Calculated properties

Ti2VSi2 in P4/mbm | DFT-r2SCAN | lowest optical-branch frequency at the BZ center (negative for an imaginary mode): 148.2 1/cm
Fr₅HF₄ in I4/m | PET-MAD-S 1.6 (machine-learned potential) | lowest optical-branch frequency at the BZ center (negative for an imaginary mode): 25.67 1/cm
In₄GaAs₃Sb₂ in R3m, +1.5% biaxial strain parallel to (112̄0), zero out-of-plane strain | PET-OMAD-S (machine-learned potential) | lowest optical-branch frequency at the BZ center (negative for an imaginary mode): 27.39 1/cm
Al₂SeS in Pmn2₁ | DFT-r2SCAN | lowest optical-branch frequency at the BZ center (negative for an imaginary mode): 65.30 1/cm | mean κ_lat (T = 300 K): 9.638 W/m·K | average κ_L at 300 K (isotopically pure): 9.898 W/m·K
Ta₂ZnAl in Amm2 | PET-MAD-S 1.6 (machine-learned potential) | lowest optical-branch frequency at the BZ center (negative for an imaginary mode): 85.05 1/cm
MgCd₃SeTe₃ in R3m, +3.6% shear, axes [112̄0] and [0001] | PET-OMat-S (machine-learned potential) | lowest optical-branch frequency at the BZ center (negative for an imaginary mode): 23.36 1/cm
MoPtAl2 in P4/mmm | DFT-PBEsol | lowest optical-branch frequency at the BZ center (negative for an imaginary mode): 110.5 1/cm
Mo₆PtAg in Pm3̄ | PET-OMAD-S (machine-learned potential) | lowest optical-branch frequency at the BZ center (negative for an imaginary mode): 88.18 1/cm